ordered Mg0.5Zn0.5Zr2 (space group P4/mmm, #123); BEEF-vdW; density of states within about 0.2 eV of the Fermi level: 1.062 states/eV per atom
CaCoC (space group P4/nmm); r2SCAN; density of states within about 0.2 eV of the Fermi level: 0.390 states/eV per atom